First-principles data

According to PBE, tetragonal Sc2Al3GaN6 in P4mm has a cell volume V of 118.2 Å³ and a number of atoms in the cell of 12.

At the r2SCAN level, NdPdAs in P63/mmc shows a unit cell volume of 128.9 Å³ and a number of formula units Z of 2.

According to optB86b-vdW, hexagonal Zr6CrSb2 in P-62m has a cell volume V of 190.8 Å³ and a number of formula units Z of 1.

According to PBEsol, rhombohedral CaGeC2O6 in R-3 has a unit cell volume (hexagonal axes, Z = 3) of 360.2 Å³.

According to PBEsol, trigonal LaCu2P2 in P-3m1 has a unit cell volume of 88.98 Å³ and a number of formula units Z of 1.

According to r2SCAN+rVV10, orthorhombic Ca2Y2S5 in Cmcm has a volume of the conventional unit cell of 848.5 Å³ and a number of atoms in the cell of 36.

At the r2SCAN+rVV10 level, monoclinic CsHfSe2F in P21/m shows a volume of the unit cell of 278.6 Å³, a number of formula units Z of 2 and a volume per atom of 27.86 Å³.

At the PBEsol level, Ta2WRu in Fm-3m shows a cell volume V of 255.6 Å³ and a number of atoms in the cell of 16.

At the LAK level, CaCu5-type LaNi5 in P6/mmm (remark: doubtful) shows a conventional cell volume of 89.72 Å³ and a number of formula units Z of 1.

At the r2SCAN level, Nb8Co in I4/mmm shows a unit cell volume (Z = 2) of 310.3 Å³.

At the SevenNet-l3i5 (machine-learned potential) level, trigonal Rb2Sn2AsBi in P3m1 shows a cell volume (6 atoms) of 231.7 Å³.

At the MS-PBEl level, trigonal In7Pb2 in P-31m shows a conventional cell volume of 246.4 Å³, a number of atoms in the cell of 9 and a volume per atom of 27.38 Å³.

According to r2SCAN+U, tetragonal MnFeO4 in I-4 has a cell volume V (Z = 2) of 207.8 Å³.

According to r2SCAN+U, rhombohedral Mn3WO6 in R3 has a unit cell volume (hexagonal axes, 30 atoms) of 345.6 Å³ and a volume per atom of 11.52 Å³.

According to PET-OMat-S (machine-learned potential), rhombohedral FeZnSn2O6 in R3 has a volume of the conventional unit cell (hexagonal axes, Z = 3) of 361.6 Å³.

According to r2SCAN, orthorhombic YRhIr2B2 in Cmmm has a unit cell volume (12 atoms) of 159.2 Å³.

At the r2SCAN level, Co3Ir4Al in P4/mmm shows a cell volume (Z = 1) of 103.6 Å³.

At the r2SCAN+rVV10 level, rhombohedral HgGa2Se2 in R-3m shows a unit cell volume (hexagonal axes) of 395.2 Å³, a number of formula units Z of 3 and a volume per atom of 26.35 Å³.

According to SevenNet-l3i5 (machine-learned potential), cubic MgHfCoGa in F-43m has a unit cell volume of 259.0 Å³, a number of formula units Z of 4 and a volume per atom of 16.18 Å³.

According to MACE-MPA-0 (machine-learned potential), rhombohedral GaBAsSb in R3m has a volume of the conventional unit cell (hexagonal axes, Z = 3) of 251.6 Å³ and a volume per atom of 20.97 Å³.

According to PET-OMat-S (machine-learned potential), rhombohedral MgFeO2 in R-3m has a unit-cell volume (hexagonal axes, Z = 3) of 121.4 Å³.

According to r2SCAN, orthorhombic RhGa5 in Cmcm has a unit-cell volume (24 atoms) of 411.6 Å³.

According to r2SCAN-L, orthorhombic In2GaAlN4 in Amm2 has a unit cell volume of 211.0 Å³, a number of formula units Z of 2 and a volume per atom of 13.19 Å³.

At the r2SCAN level, orthorhombic Y2Au3Zn2 in Cmcm shows a unit cell volume of 576.8 Å³, a number of formula units Z of 4 and a volume per atom of 20.60 Å³.